[DFT-LDA] monoclinic InGaAlSb3 (Cc): cell volume V = 715.6 Å³, number of formula units Z = 4, volume per atom = 29.81 Å³
[DFT-LDA] trirutile cobalt(II) tantalate: cell volume V (18 atoms) = 196.7 Å³
[DFT (PBEsol)] hexagonal Nb4ZnGaC2 (P-6m2): cell volume V (8 atoms) = 113.9 Å³
[DFT (r2SCAN)] hexagonal Ho2Mn12P7 (P-6): cell volume V = 293.8 Å³, number of formula units Z = 1
[hybrid DFT (HSE06)] triclinic disilver dimolybdate (P-1): cell volume V (22 atoms) = 314.5 Å³
[r2SCAN+rVV10] rhombohedral CaPdO3 (R-3): cell volume V (hexagonal axes) = 372.3 Å³, number of atoms in the cell = 30, volume per atom = 12.41 Å³
[DFT-LDA] monoclinic Cs2SnGeCl6 (Pm): cell volume V = 308.1 Å³, number of atoms in the cell = 10, volume per atom = 30.81 Å³
[r2SCAN+U] monoclinic KCr2F6 (C2/c): cell volume V (36 atoms) = 556.6 Å³
[DFT (PBEsol)] orthorhombic SrIrSi4 (Pmma): cell volume V = 212.2 Å³, number of formula units Z = 2
[DFT (r2SCAN)] monoclinic Ba2La2Ag2SeS5 (Cm): cell volume V = 652.8 Å³, number of atoms in the cell = 24, volume per atom = 27.20 Å³
[SevenNet-0 (machine-learned potential)] orthorhombic InSb2Al2P5 (C222_1): cell volume V (Z = 4) = 990.4 Å³
[PET-OMat-S (machine-learned potential)] TiIrO3 (R-3m): cell volume V (hexagonal axes, Z = 3) = 170.7 Å³, volume per atom = 11.38 Å³
[r2SCAN+rVV10] monoclinic TiGeNbTe4 (Pm): cell volume V = 181.7 Å³, number of formula units Z = 1
[rMS-RPBEl] hexagonal Hf3C (P6_322): cell volume V (Z = 2) = 144.2 Å³
[MACE-MPA-0 (machine-learned potential)] WRhCoCu (F-43m): cell volume V (Z = 4) = 212.6 Å³
[DFT (r2SCAN)] tetragonal Sr2NiNbO6 (I4/mmm): cell volume V = 486.8 Å³, number of atoms in the cell = 40